Calculated properties

With MACE-MPA-0+D3(BJ) (machine-learned potential), we obtain for Mn5SbO12 [C2/m, #12] a cell volume V (Z = 2) of 442.3 Å³.
With PET-OMat-S (machine-learned potential), we obtain for Rb3AgAu2C6N6 [P-1, #2] a cell volume V of 496.5 Å³, a number of formula units Z of 1 and a volume per atom of 27.58 Å³.